With DFT-HSE06, we obtain for monoclinic MgNiI4 (space group P2/m) a theoretical minimum direct energy gap of 2.71 eV and a theoretical energy gap including spin-orbit interaction of 2.43 eV. With DFT-r2SCAN, we obtain for tetragonal CrMn2Fe5 (space group I4/mmm) a Fermi-level DOS projected onto Cr 3d orbitals (per eV per Cr atom) of 0.40, a Fermi-level DOS projected onto Mn 3d orbitals (per eV per Mn atom) of 0.72 and a Fermi-level DOS projected onto Fe 3d orbitals (per eV per Fe atom) of 0.72. Calculations on non-crystalline 52HfO2-26TiO2-22ZrO2 (mol%) with r2SCAN+rVV10 (remark: a learned potential made the glass) yield a ρ of 7.23 g cm⁻³. With DFT-r2SCAN, we obtain for orthorhombic Sr2ZnF6 (space group Cmce) (remark: has imaginary modes; without LO-TO splitting) an ω_max(Γ) of 505 cm^-1. With DFT-r2SCAN, we obtain for a tetragonal TaMoC(001) slab (space group P4/nmm) (TaC termination above Mo) a directionally averaged tensile surface stress of 7.1 N/m. Calculations on MgPb2SnS4 (space group C2/m) with DFT-r2SCAN yield a volume of 24.0 Å³ per atom. With r2SCAN+D3(BJ)-ATM, we obtain for monoclinic RbCdClBr2 (space group P21/m) (remark: without LO-TO splitting) an ω_max(Γ) of 259 cm^-1. Calculations on monoclinic Ba3Sr5MnTi7O24 (space group Cm) with r2SCAN+U yield an energy above the convex hull of 14 meV/atom and a mass density of 5.54 g cm⁻³. With DFT-r2SCAN, we obtain for orthorhombic Sc2CuSe (space group Cmcm) a C11 of 140 GPa, a C12 of 40.8 GPa, a C13 of 87.8 GPa, a C22 of 161 GPa, a C23 of 57.5 GPa and a C33 of 134 GPa. With DFT-r2SCAN, we obtain for monoclinic Sn5GeSi4C2 (space group Cm) (biaxially strained by -1% in the (001) plane) a lowest ω_opt(Γ) (< 0 if imaginary) of 61.97 cm^-1. With DFT-r2SCAN, we obtain for hexagonal Ti4C2BiSb (space group P-6m2) an electronic DOS at the Fermi energy of 0.70 per eV per atom. With G₀W₀@r2SCAN, we obtain for BaPb2Cl6 (space group P-31m) a bandgap calculated with G0W0 of 5.83 eV.